Formula & Space group & Case & Theory & Remark & Result \\
\hline
β-GaS & P63/mmc, no. 194 & 300 K & r2SCAN+rVV10 & - & κ-weighted median phonon group velocity for transport along the most conductive direction 2.2 km s⁻¹; median lifetime of heat-carrying phonons along the direction of highest thermal conductivity 44 ps \\
Ba2CrO5 & I4mm, no. 107 & - & DFT-r2SCAN & - & n(Ba 5p) per atom summed over filled states 5.9; occupied Ba 5p band center relative to the valence band maximum -10.84 eV; n(Cr 3d) per atom summed over filled states 3.9; occupied Cr 3d band center relative to the valence band maximum -4.21 eV; n(O 2p) per atom summed over filled states 4.9; occupied O 2p band center relative to the valence band maximum -2.28 eV \\
BeCu2Se4Si & I-42m, no. 121 & Si antisite on the Be site, under the most favorable growth conditions for the defect & r2SCAN with HSE06 band edges & further charges may be stable & formation energy with the Fermi level at midgap 2.01 eV \\
a-Y0.71Si0.29O1.645 & - & - & r2SCAN+rVV10 & a learned potential made the glass & volumetric mass density 4.55 g/cm3 \\
IrMg5Pt4 & P4/mmm, no. 123 & - & DFT-r2SCAN & - & Re(ε) at 633 nm -13; dielectric loss factor ε″ at 633 nm wavelength 17 \\
Ba6InPd & C2/m, no. 12 & - & r2SCAN+rVV10 & - & average QTAIM charge of Ba 0.63 e; average QTAIM charge of Pd -1.77 e; average QTAIM charge of In -2.04 e \\
SrCl2·2H2O & C2/c, no. 15 & electrons & HSE06+SOC & - & Seebeck coefficient at 300 K and a carrier concentration of 1e+18 cm⁻³ -375 μV/K; Seebeck coefficient at 300 K and a carrier concentration of 1e+19 cm⁻³ -187 μV/K; Seebeck coefficient at 300 K and a carrier concentration of 1e+20 cm⁻³ -56 μV/K \\
AlFe4Pt5 & P4/mmm, no. 123 & - & DFT-r2SCAN & - & Re(ε) at 633 nm 0.37; dielectric loss factor ε″ at 633 nm wavelength 25 \\
Au3Ca2Y2 & R-3m, no. 166 & - & DFT-r2SCAN & - & Re(ε) at 633 nm -9.6; dielectric loss factor ε″ at 633 nm wavelength 7.5 \\
P3PbSbSn2Zn & P1, no. 1 & - & DFT-PBEsol & - & lowest zone-centre optic mode frequency (negative when imaginary) 50.02 cm-1 \\
La2NaO6Os & P21/c, no. 14 & - & DFT-r2SCAN & - & magnetization M 0.00 μB/atom \\
half-Heusler DyPtSb & - & Te dopant on a Sb site, under the most favorable growth conditions for the defect & r2SCAN with HSE06 band edges & - & formation energy with the Fermi level at midgap 0.72 eV \\
MgN2Ti4 & Cmcm, no. 63 & - & DFT-r2SCAN & - & theoretical bandgap energy 0.00 eV \\
Sc2Ti4O9 & Cc & - & r2SCAN+U and HSE06 & signs depend on the cell's orientation & d11 coefficient 1.2 pC/N; d12 coefficient 0.3 pC/N; d13 coefficient -0.5 pC/N; d15 coefficient 4.6 pC/N; d24 coefficient -1.7 pC/N; d26 coefficient 0.7 pC/N \\
Br6K2NaSc & P21/c, no. 14 & - & r2SCAN+rVV10 & - & n(K 3p) per atom summed over filled states 6.0; occupied K 3p band center relative to the valence band maximum -11.59 eV; n(Sc 3d) per atom summed over filled states 1.5; n(Br 4p) per atom summed over filled states 5.6; occupied Br 4p band center relative to the valence band maximum -1.04 eV \\
C2GaMo3 & Pmc21, no. 26 & - & DFT-r2SCAN & - & volume per atom 12.5 Å3/atom \\
Sr4Ti4O11 & Amm2 & (100) surface, ending in Sr2O over O and, on the other side, ending in O over Ti2O3 & DFT-r2SCAN & - & avg. surface energy γs 1.15 J m-2; azimuthally averaged mean surface stress (tensile > 0) 1.7 N/m \\
CaCo2O4 & I41/a, no. 88 & - & r2SCAN+U & - & valence-band hole effective mass within the ab plane 5.3 m0; hole effective mass along [001] 5.5 m0 \\
Al2In4Sr3 & C2/m, no. 12 & - & DFT-HSE06 & - & theoretical bandgap energy 0.00 eV \\
AuBi2Pr & P4/nmm, no. 129 & - & r2SCAN+rVV10 & - & unscreened free-electron (Drude) plasma energy 4.85 eV; smallest eigenvalue of the unscreened plasma frequency tensor 3.19 eV; lowest plasmon frequency 12.23 eV; −ε1/ε2 at 633 nm 0.19; solar absorptance αs (opaque) 37 %; VLT (10 nm film) 17 % \\
Cl8H2HfRb & P-1, no. 2 & - & r2SCAN+rVV10 & - & saturation magnetisation μ_0M_s 0.035 T \\
Ba2CaS3 & P-3m1 & - & r2SCAN+rVV10 shifted to the HSE06 gap & - & refractive index at 589 nm (E ⊥ c) 2.22; refractive index for 589 nm light polarised parallel to the c-axis 2.23 \\
CuGaHg2Te4 & I-42m, no. 121 & electrons & r2SCAN+SOC & The undoped crystal's own electrons and holes change the coefficient by 10 μV/K or more up to 10¹⁸ per cm³ at 300 K, up to 10¹⁸ at 600 K and up to 10¹⁹ at 900 K, and the second set's often at heavier doping and lower temperature too. Those values hang on the gap, and on giving electrons and holes the same relaxation time. r2SCAN usually makes a gap too narrow & Seebeck coefficient at 900 K and a carrier concentration of 1e+18 cm⁻³ -71 μV/K; Seebeck coefficient at 900 K and a carrier concentration of 1e+19 cm⁻³ -104 μV/K \\
AgMoF6 & P-1 & (010) surface, ending in F over 2 F, from the bulk band edges & r2SCAN+U & - & surface electron affinity χ 5.77 eV \\